Compound, Space group, Method, Remark, Result
Si2GeC, P3m1, PBE, -, cell volume V (4 atoms) 62.16 Å³; volume per atom 15.54 Å³
MgYAu2Zn2, P-3m1, PBEsol, -, cell volume V (Z = 1) 110.7 Å³; volume per atom 18.45 Å³
TiSnSSe3, Pm, rev-vdW-DF2, -, cell volume V 142.1 Å³; number of atoms in the cell 6; volume per atom 23.69 Å³
RbAsI4O12, C2, r2SCAN, -, cell volume V (Z = 2) 607.3 Å³
Nd5Co2O12, P1, r2SCAN+U, -, cell volume V (Z = 1) 264.5 Å³
Zr2PdSi2, P4/mbm, r2SCAN, -, cell volume V (Z = 2) 169.5 Å³
NaCuO, P4/mmm, PBE, -, cell volume V (3 atoms) 44.04 Å³
Hg2Zn3STe4, R3m, r2SCAN, -, cell volume V (hexagonal axes) 880.4 Å³; number of formula units Z 3
S, Pm-3m, MACE-MPA-0 (machine-learned potential), -, cell volume V (1 atom) 17.30 Å³
perovskite MnVO3, Pnma, r2SCAN, -, cell volume V 214.2 Å³; number of formula units Z 4
Ba2Zn3S5, Cmmm, HSE06, -, cell volume V 508.7 Å³; number of formula units Z 2
wurtzite CdS, P63mc, PBEsol, -, cell volume V 99.27 Å³; number of atoms in the cell 4
ZnHfBi, P4/nmm, PET-OMat-S (machine-learned potential), -, cell volume V 136.1 Å³; number of atoms in the cell 6
Ti3Co2Cu3, P-62m, r2SCAN+rVV10, -, cell volume V 104.6 Å³; number of atoms in the cell 8; volume per atom 13.08 Å³
BaSrTi2O6, P4mm, rigid-ion Morse (force field), doubtful, cell volume V 124.5 Å³; number of atoms in the cell 10
HfZrTa2Se8, P2/m, r2SCAN+D3(BJ), -, cell volume V 281.7 Å³; number of formula units Z 1; volume per atom 23.48 Å³